Simulation summary

Crystal & Symmetry & Functional & Bulk modulus [GPa] \\
\hline
Ge$_3$Sn$_2$SeTe$_4$ & #8 & PET-OMat-S (machine-learned potential) & 29 \\
Cs$_2$CdZnF$_6$ & #225 & PET-MAD-S 1.6 (machine-learned potential) & 69 \\